{"formula": "In8AgCuAu2", "sg": "I4/mmm", "xc": "BLYP", "density of states within about 0.4 eV of the Fermi level [states/eV per atom]": 0.397}
{"formula": "zincblende GeSi", "case": "P_Ge, in the growth environment that most promotes this defect", "xc": "r²SCAN with HSE06 band edges", "remark": "further charges may be stable", "formation energy with Fermi level in mid gap [eV]": 0.61}
{"formula": "C13H15N3O8", "sg": "P-1", "xc": "r²SCAN+rVV10", "electron effective mass [m_e]": 22.00}
{"formula": "ML PtTe2 in contact with Ag(100)", "xc": "r²SCAN+rVV10", "unrelaxed work of separation [J/m²]": 0.953, "spacing [Å]": 2.62, "work function of the contact [eV]": 4.36}
{"formula": "MoW4Ta5", "sg": "P4/mmm", "xc": "BEEF-vdW", "remark": "doubtful: it includes the strain energy of another functional's geometry", "formation energy [eV/atom]": -0.11}
{"formula": "SnHfPd2", "sg": "Pmmn", "xc": "r2SCAN", "elastic constant (C11) [GPa]": 241, "elastic constant (C12) [GPa]": 143, "elastic constant (C13) [GPa]": 96.2, "elastic constant (C22) [GPa]": 188, "elastic constant (C23) [GPa]": 151, "elastic constant (C33) [GPa]": 236}
{"formula": "H8Ni3P2O12", "sg": "P21/c", "xc": "AK13", "remark": "doubtful", "hole mass (harmonic mean over directions) [m_e]": 6.355}
{"formula": "GeSb2Te4(0001) (R-3m) deposited on HfO2(101) (P42/nmc)", "xc": "r²SCAN+rVV10 with HSE06 band edges", "valence offset (film less substrate) [eV]": 3.67}